First-principles data

At the r2SCAN+rVV10 level, CaEuTe₂ (R3̄m, rhombohedral) shows an energy above the ground-state hull of 7 meV atom⁻¹, a cohesive energy per atom of 4.35 eV per atom, a total DOS at the Fermi energy of 0.11 per eV per atom, a Sommerfeld constant without mass enhancement of 1.00 mJ/(mol K²), a density of 5.57 g/cm^3 and a formation energy with SOC of -1.933 eV per atom.